DFT results

| crystal | space group | functional | nearest neighbours (Fe–H) [Å] | nearest neighbours (Ba–H) [Å] | nearest neighbours (Na–H) [Å] |
|---|---|---|---|---|---|
| NaBaFeH6 | F-43m, no. 216 | r²SCAN | 1.59 | 2.72 | 2.72 |